DFT results

Compound & Symmetry & Functional & Result \\
\hline
Mn4CoAl5 & P4/mmm & PET-OMat-S (machine-learned potential) & conventional cell volume (Z = 1) 129.3 Å³ \\
caesium uranate & I4/mmm & r2SCAN+D3(BJ) & conventional cell volume (14 atoms) 285.8 Å³; volume per atom 20.42 Å³ \\
RbNaPb$_{2}$Se$_{3}$ & C2 & r2SCAN+rVV10 & conventional cell volume 952.6 Å³; number of atoms in the cell 28 \\
akimotoite (magnesium metasilicate) & - & PET-OMat-S (machine-learned potential) & conventional cell volume (hexagonal axes, 30 atoms) 272.1 Å³; volume per atom 9.071 Å³ \\
BaHgTe2 & I4/mcm & r2SCAN+rVV10 & conventional cell volume 612.5 Å³; number of formula units Z 4 \\
hexacarbonylchromium(0) & Pnma & r2SCAN+D4 & conventional cell volume 759.7 Å³; number of formula units Z 4 \\
CsCuHg5As4Te4Se8 & I-4 & r2SCAN+rVV10 & conventional cell volume (Z = 2) 1381 Å³ \\
ferroelectric lithium metaniobate & - & SevenNet-0 (machine-learned potential) & conventional cell volume (hexagonal axes) 334.1 Å³; number of atoms in the cell 30 \\
Rh$_{3}$Ti & Pmmn & PET-MAD-S 1.6 (machine-learned potential) & conventional cell volume 112.9 Å³; number of atoms in the cell 8 \\
LaAgSb$_{2}$ & P4/nmm & r²SCAN & conventional cell volume (8 atoms) 214.9 Å³ \\
Gd-211 (Gd-211) & - & r2SCAN+D4 & conventional cell volume 504.4 Å³; number of formula units Z 4 \\
Si$_{2}$SeS$_{3}$ & P222$_{1}$ & vdW-DF-cx & conventional cell volume 267.5 Å³; number of formula units Z 2; volume per atom 22.29 Å³ \\
ScAlN$_{2}$ & P3m1 & GGA-PBEsol & conventional cell volume 48.93 Å³; number of atoms in the cell 4 \\
V$_{5}$Ga$_{2}$C$_{3}$ & R$\bar{3}$m & r²SCAN & conventional cell volume (hexagonal axes) 336.0 Å³; number of atoms in the cell 30 \\
SnGe$_{3}$O$_{8}$ & C2 & GGA-PBEsol & conventional cell volume (24 atoms) 368.7 Å³ \\
vanadium(IV) oxide(M1) & P2$_{1}$/c & r2SCAN+U & conventional cell volume (12 atoms) 118.2 Å³; volume per atom 9.850 Å³ \\
MgZn$_{5}$S$_{6}$ & C222 & GGA-PBEsol & conventional cell volume (Z = 2) 474.2 Å³ \\
Ti$_{3}$S$_{5}$Se & R3 & r2SCAN+D3(BJ)-ATM+SOC & conventional cell volume (hexagonal axes, 27 atoms) 534.3 Å³ \\
Ta$_{2}$Mo & P4/nmm & PET-OMat-S (machine-learned potential) & conventional cell volume 104.0 Å³; number of formula units Z 2 \\
Y$_{4}$N$_{3}$Br & P3m1 & r2SCAN+rVV10 & conventional cell volume (Z = 1) 135.2 Å³; volume per atom 16.90 Å³ \\
RuCoNi$_{2}$Si$_{8}$ & R$\bar{3}$m & GGA-PBEsol & conventional cell volume (hexagonal axes) 481.6 Å³; number of atoms in the cell 36 \\
HfMo$_{5}$Ga$_{2}$ & P$\bar{4}$m2 & GGA-PBEsol & conventional cell volume 123.6 Å³; number of atoms in the cell 8; volume per atom 15.45 Å³ \\
BaCa$_{7}$N$_{4}$Br$_{4}$ & R3m & r²SCAN & conventional cell volume (hexagonal axes, 48 atoms) 1039 Å³ \\
ZrTeSeCl$_{2}$ & Cm & rVV10 & conventional cell volume (Z = 4) 544.3 Å³ \\